Task: estimate the r2SCAN result for Pd1 Se2 (C2/m).
Answer: volume-specific absorption cross-section σ_abs/V of a small sphere in H₂O (400–700 nm) 18 μm²/μm³ and volume-specific absorption cross-section σ_abs/V of a small sphere in H₂O (700–1350 nm) 5.8 μm²/μm³

Task: estimate the r2SCAN result for In1 Ni1 Pd1 Sc1 (F-43m).
Answer: volume-specific absorption cross-section σ_abs/V of a small sphere in H₂O (400–700 nm) 23 μm²/μm³ and volume-specific absorption cross-section σ_abs/V of a small sphere in H₂O (700–1350 nm) 6.5 μm²/μm³

Task: estimate the r2SCAN result for Co1 Cu1 Ga1 Pt1 (F-43m).
Answer: volume-specific absorption cross-section σ_abs/V of a small sphere in H₂O (400–700 nm) 24 μm²/μm³ and volume-specific absorption cross-section σ_abs/V of a small sphere in H₂O (700–1350 nm) 3.9 μm²/μm³

Q: What does r2SCAN give for SrInGa3 (Cmcm)?
A: The volume-specific absorption cross-section σ_abs/V of a small sphere in H₂O (400–700 nm) is 14 μm²/μm³ and the volume-specific absorption cross-section σ_abs/V of a small sphere in H₂O (700–1350 nm) is 4.4 μm²/μm³.

Task: estimate the r2SCAN result for Au2 In1 Mg3 (Pmc21).
Answer: volume-specific absorption cross-section σ_abs/V of a small sphere in H₂O (400–700 nm) 13 μm²/μm³ and volume-specific absorption cross-section σ_abs/V of a small sphere in H₂O (700–1350 nm) 2.2 μm²/μm³

Q: What does r2SCAN give for In2 Pt2 Zn3 (P63/mmc)?
A: The volume-specific absorption cross-section σ_abs/V of a small sphere in H₂O (400–700 nm) is 27 μm²/μm³ and the volume-specific absorption cross-section σ_abs/V of a small sphere in H₂O (700–1350 nm) is 2.6 μm²/μm³.

Task: estimate the r2SCAN result for Ag1 In8 Y2 (P4/mmm).
Answer: volume-specific absorption cross-section σ_abs/V of a small sphere in H₂O (400–700 nm) 12 μm²/μm³ and volume-specific absorption cross-section σ_abs/V of a small sphere in H₂O (700–1350 nm) 3.4 μm²/μm³

Q: What does r2SCAN give for C2 La6 N1 O3 (C2/m)?
A: The volume-specific absorption cross-section σ_abs/V of a small sphere in H₂O (400–700 nm) is 13 μm²/μm³ and the volume-specific absorption cross-section σ_abs/V of a small sphere in H₂O (700–1350 nm) is 12 μm²/μm³.

Q: What does r2SCAN give for Ga2 In1 Ni9 (P4/mmm)?
A: The volume-specific absorption cross-section σ_abs/V of a small sphere in H₂O (400–700 nm) is 19 μm²/μm³ and the volume-specific absorption cross-section σ_abs/V of a small sphere in H₂O (700–1350 nm) is 3.1 μm²/μm³.

Q: What does r2SCAN give for Al3 Cu1 Sc2 (R-3m)?
A: The volume-specific absorption cross-section σ_abs/V of a small sphere in H₂O (400–700 nm) is 19 μm²/μm³ and the volume-specific absorption cross-section σ_abs/V of a small sphere in H₂O (700–1350 nm) is 6.1 μm²/μm³.

Task: estimate the r2SCAN result for Cu1 Mg15 (P-6m2).
Answer: volume-specific absorption cross-section σ_abs/V of a small sphere in H₂O (400–700 nm) 4.8 μm²/μm³ and volume-specific absorption cross-section σ_abs/V of a small sphere in H₂O (700–1350 nm) 1.0 μm²/μm³

Task: estimate the r2SCAN result for Au1 Ta1 Zn2 (P4mm).
Answer: volume-specific absorption cross-section σ_abs/V of a small sphere in H₂O (400–700 nm) 13 μm²/μm³ and volume-specific absorption cross-section σ_abs/V of a small sphere in H₂O (700–1350 nm) 5.0 μm²/μm³

Task: estimate the r2SCAN result for Al5 Fe4 W1 (P4/mmm).
Answer: volume-specific absorption cross-section σ_abs/V of a small sphere in H₂O (400–700 nm) 14 μm²/μm³ and volume-specific absorption cross-section σ_abs/V of a small sphere in H₂O (700–1350 nm) 4.5 μm²/μm³

Q: What does r2SCAN give for SrAu3Sn (I4mm)?
A: The volume-specific absorption cross-section σ_abs/V of a small sphere in H₂O (400–700 nm) is 22 μm²/μm³ and the volume-specific absorption cross-section σ_abs/V of a small sphere in H₂O (700–1350 nm) is 4.0 μm²/μm³.

Q: What does r²SCAN+rVV10 give for LaGaSb2 (P6/mmm)?
A: The volume-specific absorption cross-section σ_abs/V of a small sphere in H₂O (400–700 nm) is 16 μm²/μm³ and the volume-specific absorption cross-section σ_abs/V of a small sphere in H₂O (700–1350 nm) is 5.0 μm²/μm³.

Q: What does r2SCAN give for B1 Ge1 La2 Pt6 (I4mm)?
A: The volume-specific absorption cross-section σ_abs/V of a small sphere in H₂O (400–700 nm) is 14 μm²/μm³ and the volume-specific absorption cross-section σ_abs/V of a small sphere in H₂O (700–1350 nm) is 4.0 μm²/μm³.

Q: What does r2SCAN give for Ca6Zn5Si (Cmmm)?
A: The volume-specific absorption cross-section σ_abs/V of a small sphere in H₂O (400–700 nm) is 31 μm²/μm³ and the volume-specific absorption cross-section σ_abs/V of a small sphere in H₂O (700–1350 nm) is 6.3 μm²/μm³.

Task: estimate the r2SCAN result for Rh1 Si2 Y2 (P4/mbm).
Answer: volume-specific absorption cross-section σ_abs/V of a small sphere in H₂O (400–700 nm) 13 μm²/μm³ and volume-specific absorption cross-section σ_abs/V of a small sphere in H₂O (700–1350 nm) 5.7 μm²/μm³

Task: estimate the r2SCAN result for W2Pd3Pt (Pmm2).
Answer: volume-specific absorption cross-section σ_abs/V of a small sphere in H₂O (400–700 nm) 8.9 μm²/μm³ and volume-specific absorption cross-section σ_abs/V of a small sphere in H₂O (700–1350 nm) 3.4 μm²/μm³

Task: estimate the r2SCAN result for Ge2 Mo1 Pt2 Si1 (Pmc21).
Answer: volume-specific absorption cross-section σ_abs/V of a small sphere in H₂O (400–700 nm) 8.9 μm²/μm³ and volume-specific absorption cross-section σ_abs/V of a small sphere in H₂O (700–1350 nm) 3.8 μm²/μm³

Q: What does r2SCAN give for Yb (P63/mmc)?
A: The volume-specific absorption cross-section σ_abs/V of a small sphere in H₂O (400–700 nm) is 21 μm²/μm³ and the volume-specific absorption cross-section σ_abs/V of a small sphere in H₂O (700–1350 nm) is 6.7 μm²/μm³.

Task: estimate the r2SCAN result for Ga1 Rh4 Ti5 (P4/mmm).
Answer: volume-specific absorption cross-section σ_abs/V of a small sphere in H₂O (400–700 nm) 12 μm²/μm³ and volume-specific absorption cross-section σ_abs/V of a small sphere in H₂O (700–1350 nm) 6.3 μm²/μm³

Q: What does r2SCAN give for As2 Ga1 Ni5 (Immm)?
A: The volume-specific absorption cross-section σ_abs/V of a small sphere in H₂O (400–700 nm) is 21 μm²/μm³ and the volume-specific absorption cross-section σ_abs/V of a small sphere in H₂O (700–1350 nm) is 4.5 μm²/μm³.

Task: estimate the r2SCAN result for Ba1 Ni5 Sb3 (Cmcm).
Answer: volume-specific absorption cross-section σ_abs/V of a small sphere in H₂O (400–700 nm) 26 μm²/μm³ and volume-specific absorption cross-section σ_abs/V of a small sphere in H₂O (700–1350 nm) 6.3 μm²/μm³